* Ag23SbBAs7S32 (Cm): r2SCANh volume of the unit cell 2897 Å³, number of formula units Z 2, volume per atom 22.63 Å³
* MgCd2Zn2S5 (magnesium cadmium zinc sulfide) (#160): WC volume of the unit cell (hexagonal axes) 671.4 Å³, number of formula units Z 3, volume per atom 22.38 Å³
* Sr4V4O11 (Pm): r2SCAN+U volume of the unit cell 236.4 Å³, number of atoms in the cell 19, volume per atom 12.44 Å³
* α-ScO(OH): DFT (r2SCAN) volume of the unit cell 158.2 Å³, number of formula units Z 4, volume per atom 9.890 Å³